First-principles data

DFT-HSE06 predicts that BaSn2O3 [Pca21, No. 29] has a theoretical band gap of 1.88 eV.
r2SCAN0 gives ilmenite-type manganese titanate a theoretical band gap of 4.86 eV.
DFT-PBE predicts that scheelite-type PWO has a theoretical band gap of 3.41 eV. In experiments on it, the band gap is 3.9 eV (scheelite).
DFT-HSE06 predicts that Ta4Nb3W [P4/mmm] (+1.6% uniaxial strain along [100]) has a theoretical band gap of 0.00 eV.
DFT-r2SCAN predicts that SrRh2B2 [Fddd] has a theoretical band gap of 0.00 eV.
DFT-HSE06 gives tantalum tetrafluoride (TaF4) [I4/mmm, No. 139] a theoretical band gap of 0.00 eV.
DFT-HSE06 predicts that NaNpF5 [C2/c, No. 15] has a theoretical band gap of 4.06 eV.
DFT-HSE06 predicts that orthorhombic lanthanum lutetium oxide (biaxial ε∥ = +1%, (001) plane) has a theoretical band gap of 6.35 eV. Experimentally, unstrained LaLuO3 (perovskite, Pnma) has an optical gap of 5.6 eV.
r2SCAN+D3(BJ) gives HfPtS4 [P1, No. 1] (P = 3 GPa) a theoretical band gap of 0.89 eV.
DFT-HSE06 predicts that Mg2PSe [Cm, No. 8] has a theoretical band gap of 1.87 eV.
DFT-r2SCAN gives Ta2IrNi8 [C2/m, No. 12] (biaxial ε∥ = -0.75%, (001) plane) a theoretical band gap of 0.00 eV.
DFT-HSE06 predicts that NaSrVO4 [P21/c, No. 14] has a theoretical band gap of 5.44 eV.
DFT-HSE06 predicts that arsenic nitride (AsN) [Cm, No. 8] has a theoretical band gap of 2.26 eV.
DFT-r2SCAN predicts that RbPd3O6 [C2/m] has a theoretical band gap of 0.58 eV.
DFT-HSE06 gives Th2Rh3IrSi4 [P-4m2, No. 115] a theoretical band gap of 0.00 eV.
DFT-HSE06 gives TiZrMoSi6 [P2, No. 3] a theoretical band gap of 0.00 eV.
DFT-HSE06 gives Ra2CuCl6 [P21/c] a theoretical band gap of 2.91 eV.
DFT-PBEsol gives Cs2CuSnTeSe3 [Cm, No. 8] a theoretical band gap of 0.00 eV.
DFT-HSE06 predicts that LiTlCaF6 [P42nm, No. 102] has a theoretical band gap of 5.61 eV.
r2SCAN+rVV10 predicts that Sr2SeS [R-3m, No. 166] has a theoretical band gap of 2.64 eV.
SOGGA predicts that SnPb5SiC [I-4, No. 82] has a theoretical band gap of 0.00 eV.
an optimally tuned hybrid with spin-orbit coupling predicts that CdAl4O7 [C2/c, No. 15] has a theoretical band gap of 6.66 eV.
DFT-r2SCAN predicts that V2W3Ru [I41/amd, No. 141] has a theoretical band gap of 0.00 eV.
DFT-PBEsol gives Sr2Pt6Sn [Fm-3m, No. 225] a theoretical band gap of 0.00 eV.